Simulation summary

Al2Se3 (R-3m, rhombohedral)
functional: LDA
cell volume V (hexagonal axes): 310.4 Å³
number of atoms in the cell: 15

C49 ZrSi2
functional: PET-MAD-S 1.6 (machine-learned potential)
volume of the conventional unit cell: 200.9 Å³
number of atoms in the cell: 12

Al4In3As4P3 (R3m, rhombohedral)
functional: r2SCAN
unit cell volume (hexagonal axes, 42 atoms): 1010 Å³

SnCd2GeO6 (R3, rhombohedral)
functional: PET-OMAD-S (machine-learned potential)
unit cell volume (hexagonal axes): 340.9 Å³
number of formula units Z: 3
volume per atom: 11.36 Å³

Al4PAs2Sb (R3m, rhombohedral)
functional: HSE06
unit-cell volume (hexagonal axes): 571.0 Å³
number of atoms in the cell: 24
volume per atom: 23.79 Å³

NiPdGeSi (Pmc21, orthorhombic)
functional: PBEsol
unit cell volume: 110.8 Å³
number of formula units Z: 2

Pd3PtW2 (Pmm2, orthorhombic)
functional: HISS
cell volume V (6 atoms): 87.93 Å³
volume per atom: 14.66 Å³

Fe2CaS4 (I41/amd, tetragonal)
functional: PBE
unit-cell volume (Z = 4): 518.1 Å³